Computed values

formula  symmetry  theory  efficiency of a flat lens's zone at 633 nm [%]
LiInSi2O6  C2/c  Meep, on r2SCAN with the gap of HSE06  11.9